{"formula": "V4CuNi3", "sg": "#42", "xc": "r²SCAN", "cell volume [Å³]": 377.8, "number of formula units Z": 4}
{"formula": "Cd6Be2Se5Te3", "sg": "#156", "xc": "GGA-PBEsol", "unit cell volume [Å³]": 437.6, "number of formula units Z": 1}
{"formula": "LaWO4", "sg": "#65", "xc": "GGA-PBEsol", "conventional cell volume [Å³]": 170.8, "number of atoms in the cell": 12}
{"formula": "Ga2TeSe4", "sg": "#87", "xc": "MS-B86bl", "unit cell volume [Å³]": 399.1, "number of formula units Z": 2, "volume per atom [Å³]": 28.51}
{"formula": "ZrVSi", "sg": "#129", "xc": "r²SCAN", "unit cell volume (6 atoms) [Å³]": 97.86}
{"formula": "NbSnSSe3", "sg": "P3m1", "xc": "optB88-vdW", "unit-cell volume (12 atoms) [Å³]": 285.2}
{"formula": "A15 Ta3Au", "xc": "r²SCAN", "unit cell volume [Å³]": 141.4, "number of formula units Z": 2, "volume per atom [Å³]": 17.68}
{"formula": "MgNiO2", "sg": "#141", "xc": "GGA-PBEsol", "remark": "not the ground state", "cell volume V (Z = 4) [Å³]": 145.2}
{"formula": "Pt2Si3", "sg": "#164", "xc": "SevenNet-l3i5 (machine-learned potential)", "unit cell volume [Å³]": 79.74, "number of formula units Z": 1}
{"formula": "Sb(SO4)F", "sg": "#2", "xc": "r2SCAN+rVV10", "cell volume V (Z = 2) [Å³]": 192.6}
{"formula": "NiAu5Cu6", "sg": "#65", "xc": "r²SCAN", "unit cell volume [Å³]": 334.7, "number of atoms in the cell": 24, "volume per atom [Å³]": 13.95}
{"formula": "Ag", "xc": "GGA-PBEsol", "unit cell volume [Å³]": 66.57, "number of atoms in the cell": 4}